1. Y5Sc4Rh4 (space group I4/m): r²SCAN Vzz at the Sc nucleus 2.79 ×10²¹ V/m², EFG asymmetry parameter η at the Sc site 0.21, Sc quadrupolar coupling magnitude 14.8 MHz, highest nuclear quadrupole resonance frequency of scandium 3.16 MHz, Vzz at the Rh nucleus -9.65 ×10²¹ V/m², EFG asymmetry parameter η at the Rh site 0.93